DFT results

Task: estimate the PBE+U result for monoclinic WCaSr2O6.
Answer: unit cell volume (Z = 2) 284.4 Å³ and volume per atom 14.22 Å³

Q: What does LDA give for rhombohedral VTaLi2O6 (space group R3)?
A: The volume of the conventional unit cell (hexagonal axes, Z = 3) is 287.1 Å³.

Task: estimate the PET-OMat-S (machine-learned potential) result for BaTaIr6Si4 (space group P6/mmm).
Answer: volume of the unit cell 199.2 Å³, number of atoms in the cell 12 and volume per atom 16.60 Å³

Q: What does MACE-MPA-0 (machine-learned potential) give for orthorhombic Ga3AsBi2 (space group Imm2)?
A: The unit cell volume is 354.5 Å³, the number of atoms in the cell is 12 and the volume per atom is 29.54 Å³.

Task: estimate the r²SCAN+rVV10 result for trigonal Rh2Pt4Pd9Cs2Te30 (space group P-31m).
Answer: conventional cell volume 1249 Å³, number of atoms in the cell 47 and volume per atom 26.57 Å³

Q: What does r²SCAN give for TiVIr2O8 (space group Immm)?
A: The unit cell volume is 250.0 Å³ and the number of atoms in the cell is 24.

Task: estimate the r²SCANh result for orthorhombic perovskite ScTbO3.
Answer: cell volume 245.0 Å³ and number of formula units Z 4

Q: What does PBE+D3(BJ) give for monoclinic SnVS3Se (space group P2_1/m)?
A: The unit cell volume is 244.7 Å³ and the number of atoms in the cell is 12.

Q: What does r²SCAN give for orthorhombic Ni3LiB2 (space group Imma)?
A: The conventional cell volume (Z = 4) is 229.9 Å³.

Task: estimate the HSE result for InGa2AlSb4 (space group C2/m).
Answer: unit cell volume 396.2 Å³, number of formula units Z 2 and volume per atom 24.76 Å³

Task: estimate the r²SCAN result for tetragonal Al2FeMn (space group P4/mmm).
Answer: unit cell volume (Z = 1) 53.44 Å³

Task: estimate the GGA-PBEsol result for Sc8MnFeAl6 (space group I4/mmm).
Answer: unit cell volume (32 atoms) 571.0 Å³ and volume per atom 17.84 Å³

Task: estimate the BEEF-vdW result for InGeGaTe3 (space group Fmm2).
Answer: unit cell volume (24 atoms) 725.9 Å³ and volume per atom 30.25 Å³

Q: What does GGA-PBEsol give for trigonal Ir3Mg2Te6 (space group P-31m)?
A: The unit-cell volume is 257.3 Å³ and the number of atoms in the cell is 11.

Task: estimate the rev-vdW-DF2 result for tetragonal WO2I2 (space group I4/mmm).
Answer: conventional cell volume 247.2 Å³, number of atoms in the cell 10 and volume per atom 24.72 Å³

Task: estimate the MACE-MPA-0 (machine-learned potential) result for triclinic ordered Mg0.75Zn0.125Cd0.125S (space group P-1).
Answer: unit cell volume 288.8 Å³, number of atoms in the cell 16 and volume per atom 18.05 Å³

Q: What does r²SCAN give for SrIrAl6 (space group P4/mmm)?
A: The unit cell volume is 158.6 Å³ and the number of atoms in the cell is 8.

Task: estimate the GGA-PBEsol result for CdCo3O4 (space group P-4m2) (remark: not the ground state).
Answer: conventional cell volume (Z = 1) 95.56 Å³

Task: estimate the PET-OMat-S (machine-learned potential) result for HfZrO4 (space group P-4m2).
Answer: unit cell volume 68.40 Å³, number of atoms in the cell 6 and volume per atom 11.40 Å³

Task: estimate the PBE+D3(BJ) result for tetragonal AuCl (space group I4_1/amd).
Answer: cell volume V (16 atoms) 395.5 Å³ and volume per atom 24.72 Å³

Task: estimate the PET-OMat-S+D3(BJ) (machine-learned potential) result for triclinic Ga12P6As3BiSb2 (space group P1).
Answer: unit cell volume (Z = 1) 554.8 Å³

Task: estimate the r²SCAN result for TiS (space group I41md).
Answer: volume of the conventional unit cell (Z = 4) 118.4 Å³

Task: estimate the PET-OMAD-S (machine-learned potential) result for orthorhombic Al3Ga3NP5 (space group Pmm2).
Answer: unit-cell volume 222.9 Å³, number of formula units Z 1 and volume per atom 18.57 Å³

Task: estimate the GGA-PBE result for cubic Zn4Te3O (space group P-43m).
Answer: unit cell volume 194.5 Å³ and number of formula units Z 1

Q: What does r²SCAN give for orthorhombic GaLaO3 (space group Pnma)?
A: The unit cell volume (Z = 4) is 236.4 Å³.

Task: estimate the rev-vdW-DF2 result for monoclinic LuCd4O10B3 (space group Cm).
Answer: volume of the unit cell 427.3 Å³, number of atoms in the cell 36 and volume per atom 11.87 Å³

Task: estimate the PET-OMat-S (machine-learned potential) result for trigonal NiCrP2 (space group P-3m1).
Answer: unit cell volume 50.21 Å³ and number of formula units Z 1

Q: What does GGA-PBEsol give for tetragonal Ti8Li3O16 (space group P-4m2)?
A: The cell volume is 291.7 Å³ and the number of formula units Z is 1.

Q: What does GGA-PBEsol give for orthorhombic Sn2Ge3C (space group Imm2)?
A: The conventional cell volume is 262.6 Å³ and the number of formula units Z is 2.

Task: estimate the GGA-PBE result for rock-salt TiN (space group Fm-3m).
Answer: unit cell volume 77.22 Å³ and number of atoms in the cell 8

Q: What does MACE-MPA-0 (machine-learned potential) give for P4N6O (space group Pnnm)?
A: The conventional cell volume (22 atoms) is 295.6 Å³ and the volume per atom is 13.44 Å³.

Task: estimate the HSE result for tetragonal PbCu2Mg3 (space group P4/mmm).
Answer: conventional cell volume 115.4 Å³ and number of formula units Z 1